First-principles data

| crystal | space group | method | remark | result |
|---|---|---|---|---|
| Pt$_{5}$Au | P4/mmm, No. 123 | PET-OMat-S (machine-learned potential) | - | unit cell volume 95.80 Å³; number of atoms in the cell 6 |
| Ca$_{4}$Al$_{2}$Si$_{2}$O$_{11}$ | C2, No. 5 | r²SCAN | - | unit cell volume (38 atoms) 409.6 Å³ |
| Na3As-type sodium antimonide | - | r²SCAN | - | unit cell volume 232.2 Å³; number of atoms in the cell 8; volume per atom 29.02 Å³ |
| Ni7Ge | Fm-3m | HSE12 | doubtful | unit cell volume (Z = 4) 362.5 Å³; volume per atom 11.33 Å³ |
| Sc2GaAlO6 | R3 | GGA-PBE | - | unit cell volume (hexagonal axes) 318.3 Å³; number of formula units Z 3; volume per atom 10.61 Å³ |
| AgCu$_{4}$CoSn$_{2}$ | Pmm2, No. 25 | GGA-PBEsol | - | unit cell volume 114.3 Å³; number of formula units Z 1 |
| Heusler MnCo$_{2}$Ge | - | GGA-PBE | - | unit cell volume (Z = 4) 189.3 Å³ |
| Sr2GaVO6 | Fm-3m | GGA-PBEsol | - | unit cell volume (40 atoms) 453.5 Å³ |
| LiCdH$_{2}$ | P4/mmm, No. 123 | GGA-PBEsol | - | unit cell volume 46.08 Å³; number of atoms in the cell 4 |
| NbWO$_{5}$Cl | P2$_{1}$, No. 4 | r²SCAN+rVV10 | - | unit cell volume 256.6 Å³; number of atoms in the cell 16 |
| KZnP3O9 | R3 | r²SCAN | - | unit cell volume (hexagonal axes, 42 atoms) 625.4 Å³; volume per atom 14.89 Å³ |
| MgZnO$_{2}$ | Pm, No. 6 | GGA-PBE | - | unit cell volume 205.2 Å³; number of atoms in the cell 16 |
| LiAl | P63/mmc | GGA-PBE | - | unit cell volume (Z = 4) 132.3 Å³ |
| Ca$_{3}$Pt$_{2}$ | P4/mbm, No. 127 | r²SCAN | - | unit cell volume (Z = 2) 243.7 Å³; volume per atom 24.37 Å³ |
| CeSbTe | Pnma, No. 62 | r²SCAN+rVV10 | - | unit cell volume 359.6 Å³; number of atoms in the cell 12 |
| Ba$_{2}$Mg$_{4}$CoPt | Pm, No. 6 | r²SCAN | - | unit cell volume (24 atoms) 655.7 Å³ |
| K$_{3}$NaS$_{2}$ | P-4m2, No. 115 | GGA-PBEsol | - | unit cell volume 183.9 Å³; number of formula units Z 1 |
| Li2MnF4 | C2/m | PBE+U | - | unit cell volume 319.5 Å³; number of atoms in the cell 28; volume per atom 11.41 Å³ |
| Mg$_{2}$TaN$_{3}$ | C2/m, No. 12 | PET-MAD-S 1.6+D3(BJ) (machine-learned potential) | - | unit cell volume 246.2 Å³; number of formula units Z 4 |
| TiNbSi4 | Amm2 | GGA-PBE | - | unit cell volume 176.2 Å³; number of formula units Z 2; volume per atom 14.68 Å³ |
| LaAcMo$_{2}$N$_{6}$ | R3, No. 146 | r²SCAN+D4 | - | unit cell volume (hexagonal axes) 399.3 Å³; number of formula units Z 3 |
| bismuth orthoborate | Pnma, No. 62 | r²SCAN | - | unit cell volume (20 atoms) 248.8 Å³ |
| GaMoO$_{3}$ | R-3, No. 148 | r²SCAN | - | unit cell volume (hexagonal axes) 314.1 Å³; number of atoms in the cell 30 |
| NaCu4Sb2 | R-3m | r²SCAN | - | unit cell volume (hexagonal axes) 396.1 Å³; number of atoms in the cell 21 |